Calculated properties

We ran r²SCAN+rVV10 on orthorhombic Ag₂TeSe₄ (space group Pbam) and found that its V_zz(Ag) is 7.11 ×10²¹ V/m², its asymmetry parameter η of the Ag EFG tensor is 0.24, its V_zz(Te) is -26.6 ×10²¹ V/m² and its asymmetry parameter η of the Te EFG tensor is 0.12.